r2SCAN meta-GGA predicts that ScAl3O6 (R3) has a unit cell volume (hexagonal axes, 30 atoms) of 276.3 Å³.
r2SCAN meta-GGA predicts that NiPd3 (P-3m1) has a unit cell volume of 169.7 Å³ and a number of formula units Z of 3.
PET-OMAD-S (machine-learned potential) gives Pb3SSe2 (C2/m) a unit cell volume of 330.3 Å³, a number of formula units Z of 2 and a volume per atom of 27.52 Å³.
DFT (PBEsol) gives Cu2SiSe3 (Imm2) a unit cell volume (12 atoms) of 243.7 Å³ and a volume per atom of 20.31 Å³.
r2SCAN meta-GGA predicts that MoRu8 (I4/mmm) has a unit cell volume (18 atoms) of 248.0 Å³.
r2SCAN+rVV10 gives Ni5As4 (P21/m) a unit cell volume (Z = 2) of 238.7 Å³.
r2SCAN meta-GGA predicts that HgTi2Te4 (Fd-3m) has a unit cell volume (56 atoms) of 1672 Å³.
r2SCAN+rVV10 predicts that W2MnS4Se2 (P3m1) (remark: not the ground state) has a unit cell volume of 174.6 Å³, a number of atoms in the cell of 9 and a volume per atom of 19.40 Å³.
SevenNet-0 (machine-learned potential) predicts that face-centered cubic Pd has a unit cell volume (4 atoms) of 61.88 Å³ and a volume per atom of 15.47 Å³.
DFT (PBEsol) predicts that Ti2Co (I4/mmm) has a unit cell volume (Z = 2) of 82.44 Å³ and a volume per atom of 13.74 Å³.
DFT (PBEsol) predicts that LaAlGe (I41md) has a unit cell volume of 273.7 Å³ and a number of atoms in the cell of 12.
DFT (PBEsol) predicts that HfTi3C2N2 (Pmmm) has a unit cell volume of 81.78 Å³ and a number of atoms in the cell of 8.